Computed values

| Compound | Symmetry | Theory | Spin magnetization [T] | experiment |
|---|---|---|---|---|
| orthorhombic Ti5Co6Zn | Immm | r2SCAN with spin–orbit coupling | 0.30 | - |
| orthorhombic Rb2LiCrS4 | Fddd | r2SCAN with spin–orbit coupling | 0.06 | - |
| orthorhombic CrOCl | Pmmn | r2SCAN with spin–orbit coupling | 0.74 | - |
| triclinic C14H28MnN2O12S2 | P-1 | r2SCAN with spin–orbit coupling | 0.11 | - |
| orthorhombic NiPd6Cu2 | Fmmm | r2SCAN with spin–orbit coupling | 0.20 | - |
| monoclinic NiPt8Au2 | C2/m | r2SCAN with spin–orbit coupling | 0.17 | - |
| tetragonal VNi9Cu2 | P4/mmm | r2SCAN with spin–orbit coupling | 0.31 | - |
| tetragonal V2CrMn3 | P4/mmm | r2SCAN with spin–orbit coupling | 0.15 | - |
| orthorhombic Ni2IrPt3 | Cmmm | r2SCAN with spin–orbit coupling | 0.37 | - |
| orthorhombic ZrNiRhPd | Pmmm | r2SCAN with spin–orbit coupling | 0.11 | - |
| tetragonal Pd8Ag | I4/mmm | r2SCAN with spin–orbit coupling | 0.19 | - |
| C28H32Cl2MnN8O2 | P-1 | r2SCAN with spin–orbit coupling | 0.08 | - |
| Li3MnTaO6 | C2 | r2SCAN with spin–orbit coupling | 0.32 | - |
| rhombohedral LaMg3Ni8 | R3m | r2SCAN with spin–orbit coupling | 0.11 | - |
| Co7Ni3 | Amm2 | r2SCAN with spin–orbit coupling | 1.64 | - |
| rhombohedral FeRh4Ge2 | R-3m | r2SCAN with spin–orbit coupling | 0.50 | - |
| monoclinic CrTiTe4 | C2/m | r2SCAN with spin–orbit coupling | 0.19 | - |
| tetragonal Pd12PtAu3 | P4/mmm | r2SCAN with spin–orbit coupling | 0.18 | - |
| tetragonal Fe2NiPt | I-4m2 | r2SCAN with spin–orbit coupling | 1.68 | Fe2NiPt (L1_0, P4/mmm): saturation magnetisation 1.66 T (film on MgO, nominal 25 at.% Ni, SQUID magnetometry) |
| tetragonal YFeSb2 | P4/nmm | r2SCAN with spin–orbit coupling | 0.39 | - |
| monoclinic MnIn(BF4)F2 | C2 | r2SCAN with spin–orbit coupling | 0.36 | - |
| orthorhombic VCo5Pt6 | Immm | r2SCAN with spin–orbit coupling | 0.73 | - |
| tetragonal NaFeF6 | P42nm | r2SCAN with spin–orbit coupling | 0.30 | - |
| cubic TiCo4Zn | F-43m | r2SCAN with spin–orbit coupling | 0.87 | - |